DFT results

formula	symmetry	functional	ρ × λ (worst axis) [×10⁻¹⁶ Ω m²]	degree of transport spin polarisation [%]
trigonal AgCuSnF<sub>6</sub>	P-31c	r²SCAN	179	20